Computed values

r2SCAN with spin–orbit coupling run on C15H14N2O2S (P-1, No. 2) finished: valence-band spin-splitting energy = 0.00 meV, valence-band spin-splitting coefficient α = 0.00 eV Å, spin splitting of the conduction band = 0.00 meV, conduction band spin splitting parameter αc = 0.00 eV Å
r2SCAN+rVV10 run on R-3c Al2O3(01-12) on R-3m CdCN2(01-12) finished: interfacial work of separation = 1.04 J m⁻², minimum atom–atom distance between film and substrate = 1.98 Å, interface dipole = 1.00 eV
r²SCAN run on IrCo6Fe5 (Cmmm, No. 65) finished: electronic density of states at the Fermi level N(EF) = 0.54 per eV per atom
r2SCAN with HSE06 band edges run on Ag3LaP2S8 (C2/c, No. 15), H at an interstitial site (H_i), at the allowed chemical potentials that minimize its formation energy finished: formation energy (charge +1, Fermi level at VBM) = 0.12 eV, formation energy (charge 0, Fermi level at VBM) = 2.19 eV, formation energy (charge -1, Fermi level at VBM) = 3.63 eV